Formula & Space group & Case & Theory & Median energy of the optical transitions [eV] \\
\hline
Rb2CuAuC4 & P4/mmm & 3 + 3 superlattice & N12-SX & 6.103 \\
Mg$_2$Cd$_2$S$_2$TeSe & Pm, No. 6 & - & r2SCAN meta-GGA & 6.013 \\
SrPbH$_2$O$_2$ClBr & P3m1, No. 156 & 1 + 1 superlattice & HSE06 hybrid DFT & 8.897 \\
KYS$_2$ & P$\bar{3}$m1, No. 164 & on the lattice of KBiS2 & M11-L & 5.870 \\
Ga$_4$Al$_2$N$_5$P & Cm, No. 8 & at 6 GPa & r2SCAN meta-GGA & 7.290 \\
divanadium pentoxide & Pnma, No. 62 & - & BEEF-vdW & 5.308 \\